DFT results

Cu₆ZnO₈ (Fm-3m) by PBEsol => V/N 12 Å³ per atom
BaYLiAg (I4/mmm) by PBEsol => V/N 28 Å³ per atom